## Cr5Te6Se2 [#12], Co-for-Cr substitution (CoCr) (next to 1 Cr, 1 Se and 5 Te), 1 in 10
PBEsol+DMFT results
largest long-lived d-shell local moment in the paramagnetic state: 3.419 Bohr magnetons
highest instantaneous on-site magnetic moment of the d electrons: 3.639 Bohr magnetons

## Cs4Ti3S14 [#15]
r2SCAN+rVV10 results
bulk modulus B: 22 GPa

## BaLa5AlSnO2 [#123]
GGA-PBEsol results
cell volume per atom: 25.6 Å³ per atom

## KAgPo [#129]
r2SCAN+rVV10 results
electron effective mass: 0.10 m_e

## BaLuAgSe3 [#63]
HSE results
computed minimum direct energy gap: 2.38 eV
computed band gap in the presence of spin-orbit coupling: 1.96 eV

## α-FeP4 [P21/c], on the r2SCAN structure
G₀W₀@r2SCAN results
computed minimum direct energy gap: 1.37 eV
experiment: band gap 0.32 eV (monoclinic, 300 K, thermal gap, twice the resistivity activation energy, resistivity vs temperature)

## Mn3Pd7 [#12], (30-1) slab
r2SCAN+rVV10 results
γ_surf: 2.03 J/m2

## SrCe2PN5 [#140]
r²SCAN results
E_form: -1.41 eV/atom